Simulation summary

Q: What does DFT (r2SCAN) give for the (100) facet of MnTa$_{4}$ (space group I4/m, tetragonal) (10.8 Å film)?
A: The average nearest-neighbor distance is 2.627 Å, the film thickness measured between the outermost atomic centers is 9.988 Å and the closest atom–atom distance is 2.513 Å.

Task: estimate the DFT (PBEsol) result for the (110) facet of AlCuFeTi (space group F-43m, cubic) (16.6 Å film).
Answer: average nearest-neighbor distance 2.489 Å, film thickness measured between the outermost atomic centers 14.53 Å and closest atom–atom distance 2.341 Å

Task: estimate the HSE06+D3 result for C$_{2}$H$_{4}$S$_{2}$ (space group Pna2$_{1}$, orthorhombic) (+1.5% shear strain between [010] and [100]).
Answer: average nearest-neighbor distance 1.274 Å, shortest bond length from C to its first coordination sphere 1.088 Å and maximum distance from C to its first-shell neighbors 1.715 Å

Task: estimate the hybrid DFT (HSE06) result for Zn$_{3}$CdS$_{3}$Te (space group P3m1, trigonal) (+1.5% uniaxial strain along [1-100], other dimensions held).
Answer: average nearest-neighbor distance 2.425 Å, shortest bond length from S to its first coordination sphere 2.340 Å and maximum distance from S to its first-shell neighbors 2.556 Å

Task: estimate the DFT (PBEsol) result for La2Fe17 (space group R-3m) (+2% biaxial strain in the (0001) plane, other dimensions held).
Answer: average nearest-neighbor distance 2.467 Å, shortest bond length from Fe to its first coordination sphere 2.348 Å and maximum distance from Fe to its first-shell neighbors 2.682 Å

Q: What does DFT (PBEsol) give for GaCoRhHf (space group F-43m, cubic) (+1.2% shear strain between [110] and [001])?
A: The average nearest-neighbor distance is 2.634 Å, the shortest bond length from Hf to its first coordination sphere is 2.641 Å and the maximum distance from Hf to its first-shell neighbors is 2.664 Å.

Task: estimate the DFT (r2SCAN) result for AuB (space group P-3m1) (on the lattice of PtB).
Answer: average nearest-neighbor distance 1.976 Å and ⟨d⟩ from the Au site to its 4 NNs 2.283 Å

Q: What does DFT (PBEsol) give for the (10-10) surface of Sr3P2 (space group P-3m1) (4.4 Å film)?
A: The average nearest-neighbor distance is 2.935 Å, the film thickness measured between the outermost atomic centers is 3.315 Å and the closest atom–atom distance is 2.914 Å.